Simulation summary

When La₂Ni₄Ge₃P (No. 115) is calculated with r²SCAN, the electrons per atom (filled shells, La 5d) is 2.3, the band centre from the Fermi level (filled shells, La 5d) is -2.97 eV, the electrons per atom (filled shells, La 4f) is 0.2, the band centre from the Fermi level (filled shells, La 4f) is -1.96 eV, the electrons per atom (filled shells, Ni 3d) is 8.8 and the band centre from the Fermi level (filled shells, Ni 3d) is -2.06 eV. We ran r²SCAN on Ag6ZnIn (P4/mmm) and found that its electrons per atom (filled shells, In 5p) is 2.7 and its band centre from the Fermi level (filled shells, In 5p) is -3.31 eV. When Mg3MnPd12 (P4/mmm) is calculated with r²SCAN, the electrons per atom (filled shells, Mn 3d) is 5.4, the band centre from the Fermi level (filled shells, Mn 3d) is -2.99 eV, the electrons per atom (filled shells, Pd 4d) is 9.4 and the band centre from the Fermi level (filled shells, Pd 4d) is -2.61 eV. When CoNiIrGa (No. 216) is calculated with r²SCAN, the electrons per atom (filled shells, Co 3d) is 7.8, the band centre from the Fermi level (filled shells, Co 3d) is -2.39 eV, the electrons per atom (filled shells, Ni 3d) is 8.7, the band centre from the Fermi level (filled shells, Ni 3d) is -2.48 eV, the electrons per atom (filled shells, Ir 5d) is 8.2 and the band centre from the Fermi level (filled shells, Ir 5d) is -3.26 eV. We ran r²SCAN on Sc4NiCu2Ga (R-3m) and found that its electrons per atom (filled shells, Sc 3d) is 1.9, its band centre from the Fermi level (filled shells, Sc 3d) is -1.99 eV, its electrons per atom (filled shells, Ni 3d) is 8.9, its band centre from the Fermi level (filled shells, Ni 3d) is -2.08 eV, its electrons per atom (filled shells, Cu 3d) is 9.7 and its band centre from the Fermi level (filled shells, Cu 3d) is -3.37 eV. When LiTl₂ScF₆ (No. 225) is calculated with r²SCAN, the electrons per atom (filled shells, Tl 6s) is 1.9, the band centre from the valence band top (filled shells, Tl 6s) is -1.69 eV, the electrons per atom (filled shells, Tl 6p) is 0.4, the band centre from the valence band top (filled shells, Tl 6p) is -3.24 eV, the electrons per atom (filled shells, Sc 3d) is 1.0 and the band centre from the valence band top (filled shells, Sc 3d) is -3.66 eV. When Sc₅HfZr₂ (No. 55) is calculated with r²SCAN, the electrons per atom (filled shells, Sc 3d) is 1.8, the band centre from the Fermi level (filled shells, Sc 3d) is -0.97 eV, the electrons per atom (filled shells, Hf 5d) is 3.2, the band centre from the Fermi level (filled shells, Hf 5d) is -1.15 eV, the electrons per atom (filled shells, Zr 4d) is 3.3 and the band centre from the Fermi level (filled shells, Zr 4d) is -1.02 eV. When C₈H₂₀Cl₅Hg₂N (No. 2) is calculated with r²SCAN+rVV10, the electrons per atom (filled shells, C 2p) is 3.1, the band centre from the valence band top (filled shells, C 2p) is -4.01 eV, the electrons per atom (filled shells, Cl 3p) is 5.6 and the band centre from the valence band top (filled shells, Cl 3p) is -1.24 eV. When Hg2As2O7 (P-1) is calculated with r²SCAN, the electrons per atom (filled shells, Hg 5d) is 9.9, the band centre from the valence band top (filled shells, Hg 5d) is -4.78 eV, the electrons per atom (filled shells, As 4s) is 0.5, the band centre from the valence band top (filled shells, As 4s) is -9.09 eV, the electrons per atom (filled shells, As 4p) is 1.2 and the band centre from the valence band top (filled shells, As 4p) is -5.14 eV. When Sc6MgFe2 (Immm) is calculated with r²SCAN, the electrons per atom (filled shells, Sc 3d) is 1.9, the band centre from the Fermi level (filled shells, Sc 3d) is -1.16 eV, the electrons per atom (filled shells, Fe 3d) is 6.9 and the band centre from the Fermi level (filled shells, Fe 3d) is -2.32 eV. When U2O3Br4 (C2/m) is calculated with r²SCAN+rVV10, the electrons per atom (filled shells, U 6d) is 1.7, the band centre from the valence band top (filled shells, U 6d) is -3.70 eV, the electrons per atom (filled shells, U 5f) is 2.6, the band centre from the valence band top (filled shells, U 5f) is -1.62 eV, the electrons per atom (filled shells, O 2p) is 4.4 and the band centre from the valence band top (filled shells, O 2p) is -3.69 eV. When Pt₆Cu₅Ge (No. 65) is calculated with r²SCAN, the electrons per atom (filled shells, Ge 4p) is 2.8 and the band centre from the Fermi level (filled shells, Ge 4p) is -5.29 eV.